Simulation summary

- SrCrF5 [C2/c]: r2SCAN+U rms displacement at 298 K (F, a) 0.161 Å, rms displacement at 298 K (F, b) 0.159 Å, rms displacement at 298 K (F, c) 0.148 Å
- Sc2Zr2SbAs [I4mm]: r²SCAN bulk modulus 93 GPa
- Ti5Ru [P6_3/mmc]: r²SCAN unscreened plasma energy of free electrons 2.14 eV, lowest plasmon 10.58 eV, plasmonic quality −ε1/ε2 at 633 nm 0.11, sunlight absorbed by an opaque piece 40 %, daylight through a 10 nm film 23 %, width of hyperbolic range 0.00 eV
- C18H16FNO [P2_1]: r2SCAN+rVV10 energy above hull 263 meV/atom, cohesive energy 5.06 eV/atom, density 1.40 g/cm³
- C2/c Nb2O5(100) on I4/mmm Sr4P2O(101): r2SCAN+rVV10 with HSE06 band edges valence offset (film less substrate) -3.34 eV, conduction offset (film less substrate) -1.14 eV
- Sc8ZnGa2 [C2/m]: r²SCAN resistivity times mean free path along worst axis 56.1 ×10⁻¹⁶ Ω m²
- Ti2AuAl3 [R-3m]: r²SCAN electrons per atom (filled shells, Ti 3d) 2.9, band centre from the Fermi level (filled shells, Ti 3d) -1.21 eV, electrons per atom (filled shells, Au 5d) 9.5, band centre from the Fermi level (filled shells, Au 5d) -6.23 eV, electrons per atom (filled shells, Al 3p) 2.5, band centre from the Fermi level (filled shells, Al 3p) -3.75 eV
- BaLaMn2Se5 [P4/mmm]: r2SCAN+rVV10 (remark: metallic, and in good metals electrons carry most of the heat) bulk over shear modulus 3.14, longitudinal sound speed 3.70 km/s, transverse sound speed 1.75 km/s, mean sound speed 1.97 km/s, Debye temperature 197 K, minimum lattice thermal conductivity 0.45 W/(m K)
- TiCu3Zn [Cmcm]: r²SCAN states at the Fermi level 0.28 per eV per atom
- ZrZn11Ga [C2/m]: r²SCAN absorption of a small sphere in water (400 to 700 nm) 6.9 μm²/μm³, absorption of a small sphere in water (700 to 1350 nm) 3.6 μm²/μm³
- ScAu4 [I4/m]: r²SCAN plasma energy 4.7 eV, root mean square Fermi speed 0.72 ×10⁶ m/s, states of both spins at Fermi level 0.29 per eV per atom, electron phonon coupling lambda 0.21, transport electron phonon coupling 0.22, phonon energy below which half of the transport coupling lies 9.2 meV
- Pt2NiAl3 [P-4m2], 4 GPa: r²SCAN change in volume -2.498 %
- MnAlSi [Pnma], at 600 K: r²SCAN lattice thermal conductivity (a) 11 W/(m K), lattice thermal conductivity (b) 11 W/(m K), lattice thermal conductivity (c) 11 W/(m K)
- Y2HfS5 [Pnma]: r²SCAN mean phonon frequency (Y) 140 cm-1, mean phonon frequency (Hf) 120 cm-1, mean phonon frequency (S) 250 cm-1
- C14H20Cl2N2Na2O7S2 [C2]: r2SCAN+rVV10 elastic constant (C11) 33.8 GPa, elastic constant (C12) 10.0 GPa, elastic constant (C13) 11.7 GPa, elastic constant (C22) 30.7 GPa, elastic constant (C23) 12.8 GPa, elastic constant (C33) 24.3 GPa
- HP-LaPtSn: r²SCAN bulk modulus 101 GPa
- Zr2Si2TeSe [P4mm]: GGA-PBEsol (remark: doubtful) phonon-limited resistivity at 300 K 28.9 μΩ cm
- Ba4PtTi2O10 [Cmce]: r²SCAN static dielectric constant 25.1
- MgAl2Se4 [I-42m], T/K = 300: r2SCAN+rVV10 lattice thermal conductivity 12 W/(m K), isotopically pure lattice thermal conductivity 13 W/(m K), lattice thermal conductivity in 100 nm grains 6.8 W/(m K), lattice thermal diffusivity 8.2 mm²/s, isochoric heat capacity 1.50 MJ/(m³ K), heat capacity weighted anharmonic linewidth percent of frequency 0.69
- MgNiPdAl [F-43m]: r²SCAN bulk modulus 135 GPa
- Zr2Si [I4/mcm], +0.75% axial strain in the [001] direction: r²SCAN density of states within about 0.2 eV of the Fermi level 0.485 states/eV per atom, energy relative to the unstrained cell 0.751 meV/atom, uniaxial stress, positive in tension 1.599 GPa
- Ac2O2Se [P-3m1], T/K = 600: r²SCAN cubic forces at classical thermal displacements percent of harmonic 20, four phonon percent of heat carrying phonons scattering 10, tunnelling percent of conductivity 3
- In2AlSb3 [I-4m2]: r2SCAN+rVV10 isochoric specific heat at 298 K 0.228 J/(g K)
- Pb8Te [I4/mmm]: r2SCAN+rVV10 density 10.81 g/cm³, energy above competing phases 98 meV/atom, cohesive energy 3.05 eV/atom, states at Fermi level 0.51 per eV per atom